With r2SCAN, we obtain for ζ-Mn₂N (Pbcn, orthorhombic) a Cv (T = 50 K) of 9.6 J/(mol K), a Cv (T = 100 K) of 30.6 J/(mol K), a Cv (T = 200 K) of 53.4 J/(mol K), a Cv (T = 298 K) of 63.0 J/(mol K), a Cv (T = 600 K) of 71.4 J/(mol K) and a Cv (T = 1000 K) of 73.5 J/(mol K).
With r2SCAN, we obtain for Nb2InB (R-3m) an E_above_hull of 73 meV per atom, a cohesive energy of 5.79 eV per atom, a total DOS at the Fermi energy of 0.23 per eV per atom, a bare electronic specific heat coefficient γ of 2.12 mJ/(mol K²) and a calculated density of 7.82 g/cm3.
With r2SCAN, we obtain for MgPtSi (Pnma, orthorhombic) a volume V at room temperature of 16.24 Å3/atom, a ρ(300 K) of 8.44 g/cm3, a bulk modulus without zero-point or thermal effects of 128 GPa, a volumetric elastic modulus at 0 K of 125 GPa, a volumetric elastic modulus at room temperature of 120 GPa and a Cp(300 K) of 70.5 J/(mol K).
Calculations on PtNiAl2 (P4/mmm) (P4/mmm order with 67% unlike pairs) with PBEsol+DMFT yield a linear specific heat coefficient γ of 3.992 mJ/(mol K²).
With PBEsol+DMFT, we obtain for ordered Ta₀.₅Nb₀.₅W₂ (P3̄m1, trigonal) a linear specific heat coefficient γ of 3.450 mJ/(mol K²).
With PBEsol+DMFT, we obtain for Co₄PdPt₃ (P6̄m2, hexagonal) a linear specific heat coefficient γ of 224.88 mJ/(mol K²).
With r2SCAN, we obtain for Nb2MnRh9 (P4/mmm) an E_above_hull of 4 meV per atom, a cohesive energy of 5.88 eV per atom, a total DOS at the Fermi energy of 0.73 per eV per atom, a bare electronic specific heat coefficient γ of 20.8 mJ/(mol K²) and a calculated density of 11.33 g/cm3.
Calculations on NbAg₄ (I4/m, tetragonal) with PBEsol+DMFT yield a linear specific heat coefficient γ of 20.250 mJ/(mol K²).
Calculations on Sc₅Ni₂Ir (I4/mcm, tetragonal) with r2SCAN yield an E_above_hull of 17 meV per atom, a cohesive energy of 5.14 eV per atom, a total DOS at the Fermi energy of 0.93 per eV per atom, a bare electronic specific heat coefficient γ of 17.60 mJ/(mol K²), a calculated density of 6.00 g/cm3 and a formation energy per atom including spin-orbit coupling of -0.567 eV per atom.
Calculations on Ag₉In₄:Pt,Bi (4 Pt_Ag per 36 Ag sites, 2 Bi_In per 16 In sites) with r2SCAN (remark: it fails the test of stability) yield an excess volume relative to the pure elements of -7.31 %, a ΔfH of -0.108 eV/atom and an energy relative to competing phases of 0.054 eV/atom.
Calculations on RbC₄O₂N₂H₃S (C2/m, monoclinic) with r2SCAN yield a Cv (T = 50 K) of 48 J/(mol K), a Cv (T = 100 K) of 82 J/(mol K), a Cv (T = 200 K) of 121 J/(mol K), a Cv (T = 298 K) of 153 J/(mol K), a Cv (T = 600 K) of 228 J/(mol K) and a Cv (T = 1000 K) of 272 J/(mol K).
Calculations on CuMnTe₃ (P1̄, triclinic) with r²SCAN+rVV10 yield an E_above_hull of 41 meV per atom, a cohesive energy of 3.26 eV per atom, a total DOS at the Fermi energy of 0.26 per eV per atom, a bare electronic specific heat coefficient γ of 3.10 mJ/(mol K²), a calculated density of 6.41 g/cm3 and a formation energy per atom including spin-orbit coupling of -0.232 eV per atom.
Calculations on Mo₂Ag₂NiAl₃ (P4mm, tetragonal) with PBEsol+DMFT yield a linear specific heat coefficient γ of 31.416 mJ/(mol K²).
With r²SCAN, quasi-harmonic to first order, at constant pressure, with the electrons' part, if any, we obtain for ScTaN₂ (P6₃/mmc, hexagonal) a CP (r²SCAN, T = 300 K) of 73.2 J/(mol K).
Calculations on MgZr₂Au₂ (P4/mbm, tetragonal) with r2SCAN yield an E_above_hull of 17 meV per atom, a cohesive energy of 4.52 eV per atom, a total DOS at the Fermi energy of 0.62 per eV per atom, a bare electronic specific heat coefficient γ of 7.30 mJ/(mol K²), a calculated density of 9.71 g/cm3 and a formation energy per atom including spin-orbit coupling of -0.575 eV per atom.
With r²SCAN, harmonic, we obtain for Zr₅CTe₃ (Pnma, orthorhombic) a r2SCAN ratio of the top to the bottom of the first phonon gap (1 if gapless) of 1.07, a zero-point energy (r2SCAN) of 34.4 meV per atom and a S_vib(298 K, r2SCAN) of 298.8 J/(mol K).
With r²SCAN+rVV10, we obtain for BaTaP (P4/nmm) an E_above_hull of 131 meV per atom, a cohesive energy of 5.58 eV per atom, a total DOS at the Fermi energy of 0.31 per eV per atom, a bare electronic specific heat coefficient γ of 2.16 mJ/(mol K²), a calculated density of 6.79 g/cm3 and a formation energy per atom including spin-orbit coupling of -0.872 eV per atom.
With r2SCAN, we obtain for La₆FeGa₂ (P6̄2m, hexagonal) an E_above_hull of 56 meV per atom, a cohesive energy of 4.05 eV per atom, a total DOS at the Fermi energy of 0.68 per eV per atom, a bare electronic specific heat coefficient γ of 14.49 mJ/(mol K²) and a calculated density of 6.44 g/cm3.
With r2SCAN, we obtain for Ba₃Ru₂O₉ (R3̄c, rhombohedral) an E_above_hull of 0.0 meV per atom, a cohesive energy of 5.20 eV per atom, a total DOS at the Fermi energy of 0.48 per eV per atom, a bare electronic specific heat coefficient γ of 15.8 mJ/(mol K²) and a calculated density of 6.26 g/cm3.
With r2SCAN, we obtain for La2Pd3ZnGa4 (P-4m2) an E_above_hull of 21 meV per atom, a cohesive energy of 4.09 eV per atom, a total DOS at the Fermi energy of 0.69 per eV per atom, a bare electronic specific heat coefficient γ of 16.2 mJ/(mol K²) and a calculated density of 7.95 g/cm3.
Calculations on CuCoFeF₆ (P4₂nm, tetragonal) with r²SCAN+U yield a Cv (T = 50 K) of 35.1 J/(mol K), a Cv (T = 100 K) of 96.3 J/(mol K), a Cv (T = 200 K) of 167.4 J/(mol K), a Cv (T = 298 K) of 194.4 J/(mol K), a Cv (T = 600 K) of 216.0 J/(mol K) and a Cv (T = 1000 K) of 221.4 J/(mol K).
With r2SCAN, we obtain for Ti₂PdP₂ (P6₃/mmc, hexagonal) an E_above_hull of 172 meV per atom, a cohesive energy of 5.00 eV per atom, a total DOS at the Fermi energy of 0.30 per eV per atom, a bare electronic specific heat coefficient γ of 3.55 mJ/(mol K²) and a calculated density of 5.69 g/cm3.
Calculations on Ni₃Rh₂ (Immm, orthorhombic) with r2SCAN yield an E_above_hull of 18 meV per atom, a cohesive energy of 4.95 eV per atom, a total DOS at the Fermi energy of 0.95 per eV per atom, a bare electronic specific heat coefficient γ of 11.25 mJ/(mol K²) and a calculated density of 10.49 g/cm3.
Calculations on SrAg₃In₂ (P6₃/mmc, hexagonal) with r2SCAN yield an E_above_hull of 64 meV per atom, a cohesive energy of 2.78 eV per atom, a total DOS at the Fermi energy of 0.39 per eV per atom, a bare electronic specific heat coefficient γ of 5.52 mJ/(mol K²) and a calculated density of 7.38 g/cm3.